Simulation summary

r²SCAN gives Zr4Mo (P-1) a hyperbolic bandwidth of 0.00 eV, a chroma C* of 3, a L* of 79, an a* (redness/greenness) of 3, a b* color value (+ yellow, − blue) of 1 and a smallest principal plasma frequency ħω_p of 2.91 eV. r²SCAN gives AgCuMnSiTe₄ (I4̄) a wavenumber of the lowest-lying optical phonon at the Brillouin zone centre (negative if imaginary) of 39.78 cm^-1. r2SCAN+SOC predicts that conduction electrons in Cs₂Se₃Zr (Cmcm) has a Seebeck coefficient α for a doping density of 1e+18/cm³ at 600 K of -647 μV/K, a Seebeck coefficient α for a doping density of 1e+19/cm³ at 600 K of -449 μV/K, a Seebeck coefficient α for a doping density of 1e+20/cm³ at 600 K of -252 μV/K and a Seebeck coefficient α for a doping density of 1e+21/cm³ at 600 K of -48 μV/K. r²SCAN gives AlAsMgO₅ (C2/c) an electron DOS mass m_de of 0.44 m0, an effective density of states in the conduction band at 300 K of 7.4e+18 cm⁻³, an energy of the next conduction band above the lowest one of 1.74 eV, a hole effective mass of 4.0 m0, a density-of-states mass m_d* for holes of 10 m0 and an effective valence band density of states (300 K) of 8.4e+20 cm⁻³. r2SCAN+U predicts that CuNi2O4 (Fd-3m) has a L* value of 58, a CIELAB a* of 19 and a chroma C* of 19. r²SCAN predicts that Y3HfNi8 (R3m) has a formation energy of -0.36 eV per atom. r2SCAN+SOC gives AlBCaO₄ (Ccc2) a band gap E_g including spin-orbit coupling (r2SCAN) of 5.46 eV. r²SCAN predicts that InO₆SbTi (P3̄1c) has a B_0 of 177 GPa. HSE06+D3(BJ) predicts that Mg2ScAs2 (P-3m1) (-1% biaxial strain in the (10-10) plane) has a DOS near E_F (about ±0.2 eV) of 0.350 states/eV per atom, an E_strain of 1.330 meV per atom and an average in-plane normal stress (+ tensile, − compressive) of -1.159 GPa. r2SCAN0 gives C14 Fe₂Nb a magnetization M of 1.66 μB per atom. r2SCAN+rVV10 shifted to the HSE06 gap predicts that BaSm₂Te₄ (Pnma) (remark: 4f levels left out) has a theoretical energy difference ΔE (absorption onset minus band gap) of 0.67 eV, an energy at which direct absorption first reaches 10 per micrometre of 2.59 eV, an absorption coefficient at 589 nm from direct transitions of 1.5 per μm and an ideal solar conversion efficiency of a 0.5 micron thick PV cell without phonon-assisted absorption of 16.1 %. r2SCAN+rVV10 predicts that I₆InLi₂Sb (R3̄) has an E_hull of 72 meV per atom, a cohesive energy of the solid of 2.51 eV per atom, a theoretical density of 4.46 g/cm3 and a formation energy per atom including spin-orbit coupling of -0.753 eV per atom. HSE06 predicts that NH4MnPO4·H2O (Pnma) has a high-frequency relative permittivity of 2.57, a refr. index of 1.60, a Δn of 0.041, a normal-incidence reflectance below the band gap of 0.054 and an electronic polarizability of 9.91 Å³ per formula unit. r2SCAN+rVV10 predicts that a-B–Na–P–O (27.4 at.% B, 6.9 at.% Na, 6 at.% P and 59.7 at.% O) (remark: a learned potential made the glass; this method failed its lab check; its conductivities tend to be low) has a harmonic (Allen-Feldman) thermal conductivity at 600 K of 0.904 W m-1 K-1. r2SCAN+rVV10 gives Cu₂HfMnS₄ (Pmc2₁) a magnetization M of 0.00 μB per atom. TM gives Ba₂Se₄Tc (I4/mmm) (remark: doubtful: it includes the strain energy of another functional's geometry) a formation energy of -1.22 eV per atom.